First-principles data

crystal, space group, functional, Poisson ratio, density [g/cm³], hydrostatic bulk modulus [GPa]
In12AgMg3, "P4/mmm, tetragonal", DFT (r2SCAN), 0.43, 6.72, 46.6
Ga2Cu2Ca, "P4/nmm, tetragonal", DFT (r2SCAN), 0.35, 5.85, 78.3